First-principles data

We ran PBEsol+DMFT on Mo<sub>6</sub>Sn<sub>2</sub>O (space group P-3m1) and found that its Sommerfeld coefficient γ is 15.192 mJ/(mol K²).

We ran r2SCAN+U on Pu<sub>6</sub>VO<sub>12</sub> (space group P-1) and found that its energy above the ground-state hull is 47 meV per atom, its density of states at the Fermi level is 0.48 per eV per atom, its bare electronic specific heat coefficient γ is 21.5 mJ/(mol K²), its theoretical density is 10.44 g/cm^3 and its density of states at the Fermi energy including spin-orbit interaction is 0.56 per eV per atom.

When SrPd2Si2 (space group I4/mmm) is calculated with r2SCAN, the density ρ at T = 300 K is 6.31 g/cm^3, the bulk modulus without zero-point or thermal effects is 100 GPa, the 0 K bulk modulus is 98 GPa, the 300 K bulk modulus is 94 GPa, the C<sub>p</sub>(300 K) is 121.0 J/(mol K) and the heat capacity per unit mass at 300 K is 0.340 J/(g K).

When ScCr2VO6 (space group R3) is calculated with r2SCAN+U, the C<sub>V</sub>,m at 50 K is 10 J/(mol K), the C<sub>V</sub>,m at 100 K is 51 J/(mol K), the C<sub>V</sub>,m at 200 K is 136 J/(mol K), the C<sub>V</sub>,m at 298 K is 183 J/(mol K), the C<sub>V</sub>,m at 600 K is 229 J/(mol K) and the C<sub>V</sub>,m at 1000 K is 242 J/(mol K).

When SrAg2SnSeS3 (space group P1) is calculated with r2SCAN+rVV10, the phonon entropy at 50 K is 60.8 J/(mol K), the phonon entropy at 100 K is 140.0 J/(mol K), the phonon entropy at 200 K is 250.4 J/(mol K), the phonon entropy at 298 K is 323.2 J/(mol K), the phonon entropy at 600 K is 458.4 J/(mol K) and the phonon entropy at 1000 K is 559.2 J/(mol K).

When VTa8 (space group I4/mmm) is calculated with PBEsol+DMFT, the Sommerfeld coefficient γ is 31.338 mJ/(mol K²).

When alpha-B (10 GPa) is calculated with PBEsol, the standard entropy at 298.15 K is 4.904 J/(mol K). In experiments on B (β, R-3m) at ambient pressure, the standard entropy is 5.86 J/(mol K) (298.15 K).

When In<sub>3</sub>NP<sub>2</sub> (space group Imm2) is calculated with PBEsol, the lowest zone-centre optic mode frequency (negative when imaginary) is 62.53 cm⁻¹, the mean linear expansion coefficient α at 300 K is 4.655 ×10⁻⁶ K⁻¹, the macroscopic Grüneisen parameter at 300 K is 0.679, the C<sub>P</sub>(T = 300 K) is 131.40 J/(mol K) and the standard entropy at 298.15 K is 178.02 J/(mol K).

We ran PBEsol+DMFT on V<sub>3</sub>Te<sub>2</sub> (space group I4/mmm) and found that its Sommerfeld coefficient γ is 11.775 mJ/(mol K²).

When Cu<sub>7</sub>Mn<sub>11</sub>O<sub>24</sub> (space group P1) is calculated with r2SCAN+U, quasi-harmonic to first order, at constant pressure, with the electrons' part, if any, the C<sub>p</sub>(300 K) from r2SCAN+U is 827 J/(mol K).

When Ni<sub>2</sub>PdF<sub>6</sub> (space group P4<sub>2</sub>/mnm) is calculated with r2SCAN+U, the phonon entropy at 50 K is 12.6 J/(mol K), the phonon entropy at 100 K is 53.1 J/(mol K), the phonon entropy at 200 K is 140.4 J/(mol K), the phonon entropy at 298 K is 211.5 J/(mol K), the phonon entropy at 600 K is 354.6 J/(mol K) and the phonon entropy at 1000 K is 466.2 J/(mol K).

We ran r2SCAN on Sc<sub>6</sub>RuRh<sub>5</sub> (space group Cmmm) and found that its energy above the ground-state hull is 0.0 meV per atom, its atomization energy per atom is 5.82 eV atom⁻¹, its density of states at the Fermi level is 0.24 per eV per atom, its bare electronic specific heat coefficient γ is 6.7 mJ/(mol K²) and its theoretical density is 7.44 g/cm^3.

When Co5Al4Sn (space group P4/mmm) is calculated with PBEsol+DMFT, the Sommerfeld coefficient γ is 14.26 mJ/(mol K²).

We ran r2SCAN+rVV10 on melt-quenched amorphous 63.3In<sub>2</sub>O<sub>3</sub>·13SnO<sub>2</sub>·23.7ZnO (remark: a learned potential made the glass) and found that its S<sub>vib</sub>(300 K) is 2.69 k_B per atom and its zero-point energy per atom is 60.0 meV per atom.

When BaLa<sub>2</sub>PdO<sub>5</sub> (space group P4/mbm) is calculated with r2SCAN, the phonon entropy at 50 K is 24.3 J/(mol K), the phonon entropy at 100 K is 78.3 J/(mol K), the phonon entropy at 200 K is 174.6 J/(mol K), the phonon entropy at 298 K is 246.6 J/(mol K), the phonon entropy at 600 K is 390.6 J/(mol K) and the phonon entropy at 1000 K is 502.2 J/(mol K).

We ran r2SCAN on HfTi2Si2 (space group P4/mbm) and found that its energy above the ground-state hull is 83 meV per atom, its atomization energy per atom is 5.79 eV atom⁻¹, its density of states at the Fermi level is 0.73 per eV per atom, its bare electronic specific heat coefficient γ is 8.55 mJ/(mol K²), its theoretical density is 6.85 g/cm^3 and its E<sub>form</sub> (SOC) is -0.780 eV atom⁻¹.

We ran PBEsol+DMFT on Pt<sub>4</sub>CoAl<sub>5</sub> (space group P4/mmm) and found that its Sommerfeld coefficient γ is 13.50 mJ/(mol K²).

When NiBi<sub>2</sub> with 6/16 of the Bi sublattice occupied by Pb is calculated with r2SCAN, the volume change on formation from the elements is -10.11 %, the ΔH<sub>f</sub> is 0.0280 eV/atom and the formation energy relative to competing phases is 0.0280 eV/atom.

When BaRuIrAs<sub>2</sub> (space group I-4m2) is calculated with PBEsol+DMFT, the Sommerfeld coefficient γ is 5.750 mJ/(mol K²).

When B2 RhGa (space group Pm-3m) is calculated with PBEsol+DMFT, the Sommerfeld coefficient γ is 1.584 mJ/(mol K²).

When melt-quenched amorphous ZrO<sub>2</sub>–Y<sub>2</sub>O<sub>3</sub> (93 mol% ZrO<sub>2</sub>, 7 mol% Y<sub>2</sub>O<sub>3</sub>) is calculated with r2SCAN+rVV10 (remark: a learned potential made the glass), the S<sub>vib</sub>(300 K) is 2.29 k_B per atom and the zero-point energy per atom is 67.3 meV per atom.

When BaZnCl<sub>4</sub> (space group Pbcn) is calculated with r2SCAN+rVV10, the phonon entropy at 50 K is 40.2 J/(mol K), the phonon entropy at 100 K is 97.8 J/(mol K), the phonon entropy at 200 K is 181.2 J/(mol K), the phonon entropy at 298 K is 236.4 J/(mol K), the phonon entropy at 600 K is 338.4 J/(mol K) and the phonon entropy at 1000 K is 414.0 J/(mol K).

When YCrFeCoC (space group Pmmm) (-4.5% biaxial (001) strain at constant perpendicular cell length) is calculated with PBEsol+DMFT, the Sommerfeld coefficient γ is 25.075 mJ/(mol K²).

When ReTiMoS<sub>6</sub> (space group P3m1) is calculated with PBEsol+DMFT, the Sommerfeld coefficient γ is 12.627 mJ/(mol K²).

We ran r2SCAN on Ti3Fe8In (space group R3m) and found that its energy above the ground-state hull is 9 meV per atom, its atomization energy per atom is 4.64 eV atom⁻¹, its density of states at the Fermi level is 0.50 per eV per atom, its bare electronic specific heat coefficient γ is 14.3 mJ/(mol K²) and its theoretical density is 7.19 g/cm^3.

When Sc2C3N6 (space group C2/m) is calculated with r2SCAN, the lowest zone-centre optic mode frequency (negative when imaginary) is 162.2 cm⁻¹, the mean linear expansion coefficient α at 300 K is 9.956 ×10⁻⁶ K⁻¹, the macroscopic Grüneisen parameter at 300 K is 1.383, the C<sub>P</sub>(T = 300 K) is 176.2 J/(mol K) and the standard entropy at 298.15 K is 158.1 J/(mol K).

We ran r2SCAN on Li<sub>2</sub>ZnGeO<sub>4</sub> (space group Pc) and found that its phonon entropy at 50 K is 7.2 J/(mol K), its phonon entropy at 100 K is 28.0 J/(mol K), its phonon entropy at 200 K is 81.6 J/(mol K), its phonon entropy at 298 K is 132.8 J/(mol K), its phonon entropy at 600 K is 248.8 J/(mol K) and its phonon entropy at 1000 K is 344.8 J/(mol K).

When Ga<sub>2</sub>Te<sub>5</sub> (space group I4/m) is calculated with PET-OMAD-S (machine-learned potential), the standard entropy at 298.15 K is 304.64 J/(mol K).

We ran r2SCAN on CaCuGe<sub>3</sub> (space group I4mm) and found that its energy above the ground-state hull is 94 meV per atom, its atomization energy per atom is 3.80 eV atom⁻¹, its density of states at the Fermi level is 0.22 per eV per atom, its bare electronic specific heat coefficient γ is 2.60 mJ/(mol K²) and its theoretical density is 5.61 g/cm^3.

We ran r2SCAN+rVV10 on OsO<sub>2</sub>Br<sub>2</sub> (space group I4/mmm) and found that its energy above the ground-state hull is 15 meV per atom, its atomization energy per atom is 4.12 eV atom⁻¹, its density of states at the Fermi level is 0.67 per eV per atom, its bare electronic specific heat coefficient γ is 7.90 mJ/(mol K²), its theoretical density is 6.17 g/cm^3 and its E<sub>form</sub> (SOC) is -0.680 eV atom⁻¹.

We ran PBEsol+DMFT on Co<sub>3</sub>Ni<sub>8</sub> (space group C2/m) and found that its Sommerfeld coefficient γ is 208.9 mJ/(mol K²).

When LaAu<sub>4</sub>In<sub>2</sub> (space group I4/mmm) is calculated with r2SCAN, the energy above the ground-state hull is 18 meV per atom, the atomization energy per atom is 3.77 eV atom⁻¹, the density of states at the Fermi level is 0.29 per eV per atom, the bare electronic specific heat coefficient γ is 4.83 mJ/(mol K²), the theoretical density is 12.96 g/cm^3 and the E<sub>form</sub> (SOC) is -0.580 eV atom⁻¹.